Simulation summary

When Ti$_{10}$Al$_3$Sb$_3$ (space group Fmm2) (double counting: fixed, bands: pbesol, kelvin: 600) is calculated with PBEsol+DMFT at 600 K with a fixed double counting, the minimum of the magnetic-ion character at the VBM and at the CBM (DMFT, 0 if gapless or if the gap is set by a wide band) is 0.00 % and the electronic heat capacity coefficient by DMFT is 34 mJ/(mol K²).

When Sc$_3$Pt$_4$Si$_4$ (space group Immm) is calculated with DFT-r2SCAN, the energy above the hull (EAH) is 21 meV per atom, the cohesive energy E$_c$ is 6.01 eV/atom, the DOS(E$_F$) is 0.32 per eV per atom, the bare Sommerfeld coefficient is 8.2 mJ/(mol K²), the crystal density is 9.60 g/cm^3 and the formation energy with SOC is -1.139 eV/atom.

When RuFeP$_2$ (space group P2$_1$/m) (under biaxial strain of -0.5% in the (001) plane) is calculated with PBEsol+DMFT, the linear specific heat coefficient γ is 8.440 mJ/(mol K²).

When CrSnIrO6 (space group P42nm) is calculated with r²SCAN+U, the S$_{vib}$ at 50 K is 5.4 J/(mol K), the S$_{vib}$ at 100 K is 27.9 J/(mol K), the S$_{vib}$ at 200 K is 86.4 J/(mol K), the S$_{vib}$ at 298 K is 143.1 J/(mol K), the S$_{vib}$ at 600 K is 272.7 J/(mol K) and the S$_{vib}$ at 1000 K is 380.7 J/(mol K).

We ran r²SCAN, harmonic on LiAlH$_4$ (space group P2$_1$/c) and found that its ratio of the frequencies just above and just below the lowest phonon gap in r2SCAN (1 for a gapless spectrum) is 1.03, its zero-point energy (r2SCAN) is 154.0 meV per atom and its DFT (r2SCAN) vibrational entropy at T = 298 K is 52.8 J/(mol K).

When RbY(SeO$_3$)$_2$ (space group Pnma) is calculated with DFT-r2SCAN, the S$_{vib}$ at 50 K is 34 J/(mol K), the S$_{vib}$ at 100 K is 91 J/(mol K), the S$_{vib}$ at 200 K is 187 J/(mol K), the S$_{vib}$ at 298 K is 260 J/(mol K), the S$_{vib}$ at 600 K is 411 J/(mol K) and the S$_{vib}$ at 1000 K is 532 J/(mol K).

When omega-Ti is calculated with PBEsol+DMFT, the linear specific heat coefficient γ is 2.175 mJ/(mol K²). In experiments on Ti (P63/mmc), the Sommerfeld coefficient is 3.24 mJ/(mol K²) (low-temperature specific heat).

We ran PBEsol+DMFT on MgRh$_4$ZnGa$_2$ (space group P4/mmm) (P4/mmm chemical order, 67% hetero-pairs) and found that its linear specific heat coefficient γ is 6.104 mJ/(mol K²).

We ran DFT-r2SCAN on K$_2$AlF$_5$ (space group P4/mmm) and found that its heat capacity at 50 K and constant volume is 43.2 J/(mol K), its heat capacity at 100 K and constant volume is 89.6 J/(mol K), its heat capacity at 200 K and constant volume is 142.4 J/(mol K), its heat capacity at 298 K and constant volume is 166.4 J/(mol K), its heat capacity at 600 K and constant volume is 189.6 J/(mol K) and its heat capacity at 1000 K and constant volume is 196.0 J/(mol K).

When Ge$_{13}$Se$_{57}$S$_{30}$ glass is calculated with r²SCAN+rVV10 (remark: a learned potential made the glass), the vibrational entropy at 300 K is 4.69 k_B per atom and the zero-point energy per atom is 31.9 meV per atom.

When BiP (space group C2/m) is calculated with r²SCAN+rVV10, the energy above the hull (EAH) is 80 meV per atom, the cohesive energy E$_c$ is 2.97 eV/atom, the DOS(E$_F$) is 0.22 per eV per atom, the bare Sommerfeld coefficient is 1.02 mJ/(mol K²), the crystal density is 6.90 g/cm^3 and the formation energy with SOC is 0.095 eV/atom.

When LaMg$_2$Zn (space group F$\bar{4}$3m) is calculated with DFT-r2SCAN, the energy above the hull (EAH) is 32 meV per atom, the cohesive energy E$_c$ is 2.42 eV/atom, the DOS(E$_F$) is 0.44 per eV per atom, the bare Sommerfeld coefficient is 4.12 mJ/(mol K²) and the crystal density is 4.39 g/cm^3.

When CaPd$_2$GeSi (space group P4/nmm) is calculated with PBEsol+DMFT, the linear specific heat coefficient γ is 5.205 mJ/(mol K²).

When Ca4Ni10H13 (space group P4/nmm) (double counting: fixed, bands: pbesol, kelvin: 600) is calculated with PBEsol+DMFT at 600 K with a fixed double counting, the minimum of the magnetic-ion character at the VBM and at the CBM (DMFT, 0 if gapless or if the gap is set by a wide band) is 0.00 % and the electronic heat capacity coefficient by DMFT is 105 mJ/(mol K²).

We ran PBEsol+DMFT on Ca$_3$CrN$_3$ (space group Cmcm) and found that its linear specific heat coefficient γ is 22.631 mJ/(mol K²).

We ran DFT-r2SCAN on Sr$_2$MgPt$_2$Sn$_3$ (space group Cm) and found that its energy above the hull (EAH) is 24 meV per atom, its cohesive energy E$_c$ is 4.11 eV/atom, its DOS(E$_F$) is 0.36 per eV per atom, its bare Sommerfeld coefficient is 6.80 mJ/(mol K²), its crystal density is 7.99 g/cm^3 and its formation energy with SOC is -0.790 eV/atom.